Calculated properties

YMg2Si2 (space group C2/m) by hybrid DFT (HSE06) -> density of states within about 0.2 eV of the Fermi level 0.343 states/eV per atom
InGaNAs (space group Cm) by DFT (r2SCAN) -> density of states within about 0.2 eV of the Fermi level 0.058 states/eV per atom
Ta2W3C2N3 (space group P3m1) by DFT (PBEsol) -> density of states within about 0.2 eV of the Fermi level 0.207 states/eV per atom
TaNbS2Se2 (space group P3m1) by TASK -> density of states within about 0.2 eV of the Fermi level 0.807 states/eV per atom
VBiO3 (space group Pm-3m) by SCAN+rVV10 (remark: not the ground state) -> density of states within about 0.2 eV of the Fermi level 0.725 states/eV per atom, spin polarisation near the Fermi level 77.34 %, largest spin moment on one atom 1.578 μB
V4ZnAlC2 (space group P-6m2) by MS2 -> density of states within about 0.2 eV of the Fermi level 0.603 states/eV per atom
SrZn3Ag2 (space group P6/mmm), on the lattice of SrAu3Ag2 by DFT (r2SCAN) -> density of states within about 0.2 eV of the Fermi level 0.447 states/eV per atom, Drude plasma energy (mean over directions) 6.361 eV, Drude plasma energy (in the basal plane) 6.050 eV, Drude plasma energy (along c) 6.941 eV, resistivity times mean free path, ρλ (mean over directions) 11.99 10⁻¹⁶ Ω m², resistivity times mean free path, ρλ (in the basal plane) 12.52 10⁻¹⁶ Ω m²
Nb5W4Mo (space group P4/mmm), (101) surface plane, 9.4 Å film by HISS -> density of states within about 0.2 eV of the Fermi level 0.642 states/eV per atom